First-principles data

Formula; Symmetry; System; Functional; Remark; Result; experiment
double perovskite Sr2NdTaO6; -; -; r²SCAN; -; "lattice vibrational entropy at 50 K 22 J/(mol K); lattice vibrational entropy at 100 K 74 J/(mol K); lattice vibrational entropy at 200 K 172 J/(mol K); lattice vibrational entropy at 298 K 249 J/(mol K); lattice vibrational entropy at 600 K 405 J/(mol K); lattice vibrational entropy at 1000 K 528 J/(mol K)"; -
nickel(II) stannate (NiSnO3); R-3, no. 148; -; r²SCAN+U; -; "lattice vibrational entropy at 50 K 4.0 J/(mol K); lattice vibrational entropy at 100 K 18.5 J/(mol K); lattice vibrational entropy at 200 K 56.0 J/(mol K); lattice vibrational entropy at 298 K 90.0 J/(mol K); lattice vibrational entropy at 600 K 165.0 J/(mol K); lattice vibrational entropy at 1000 K 225.5 J/(mol K)"; -
SrFeO3; C2/m; -; r²SCAN+U; -; "energy above the hull (EAH) 24 meV/atom; Fermi-level density of states 0.06 per eV per atom; unrenormalised electronic heat capacity coefficient 0.75 mJ/(mol K²); ρ_calc 5.39 g/cm3"; SrFeO3 (perovskite, Pm-3m): density = 5.488 g/cm³ (from unit-cell volume)
Ba2SSe; R-3m; -; r²SCAN; -; entropy (298.15 K) 169.88 J/(mol K); -
Mg4NiBi2; I4/mcm, no. 140; -; r²SCAN; -; "energy above the hull (EAH) 127 meV/atom; cohesion energy 2.44 eV per atom; Fermi-level density of states 0.44 per eV per atom; unrenormalised electronic heat capacity coefficient 7.21 mJ/(mol K²); ρ_calc 6.13 g/cm3; formation energy E_f calculated with spin–orbit coupling (SOC) -0.155 eV per atom"; -
PdZrO3; P-1, no. 2; -; PET-MAD, harmonic, on a structure that the potential relaxed and DFT didn't; -; "edge ratio ν_high/ν_low of the lowest-lying vibrational band gap predicted by an ML potential (1 for a gapless spectrum) 1; zero-point energy from a machine-learned potential 67.0 meV/atom; vibrational contribution to the entropy at T = 298 K (ML potential) 95.0 J/(mol K)"; -
CuAsSe4; C2/m, no. 12; -; PBEsol+DMFT; -; Sommerfeld constant 7.380 mJ/(mol K²); -
MnRhZn; Cm; -; r²SCAN; -; "energy above the hull (EAH) 0.0 meV/atom; cohesion energy 3.79 eV per atom; Fermi-level density of states 0.35 per eV per atom; unrenormalised electronic heat capacity coefficient 2.49 mJ/(mol K²); ρ_calc 8.98 g/cm3"; -
Y6HfS8; Fm-3m; -; r²SCAN; -; "energy above the hull (EAH) 50 meV/atom; cohesion energy 5.86 eV per atom; Fermi-level density of states 0.43 per eV per atom; unrenormalised electronic heat capacity coefficient 15.2 mJ/(mol K²); ρ_calc 4.90 g/cm3; formation energy E_f calculated with spin–orbit coupling (SOC) -2.216 eV per atom"; -
amorphous hafnium yttrium lanthanum oxynitride (Y/(Hf+Y+La) = 0.18, La/(Hf+Y+La) = 0.06, N/(N+O) = 0.24); -; -; r²SCAN+rVV10; a learned potential made the glass; "vibrational entropy at 300 K 2.57 k_B per atom; ZPE 64.6 meV/atom"; -
Ti2VAl; P4_2/mmc, no. 131; double counting: fixed, bands: pbesol, kelvin: 600; PBEsol+DMFT at 600 K with a fixed double counting; -; "proportion of states on the magnetic ions at the poorer edge of the DMFT band gap, defined as 0 if the gap is absent or set by a broad band 0.00 %; electronic heat capacity coefficient by DMFT 26.8 mJ/(mol K²)"; -
diyttrium tricarbonate (Y2(CO3)3); I2_13, no. 199; -; r²SCAN; -; "lattice vibrational entropy at 50 K 20 J/(mol K); lattice vibrational entropy at 100 K 73 J/(mol K); lattice vibrational entropy at 200 K 172 J/(mol K); lattice vibrational entropy at 298 K 251 J/(mol K); lattice vibrational entropy at 600 K 424 J/(mol K); lattice vibrational entropy at 1000 K 580 J/(mol K)"; -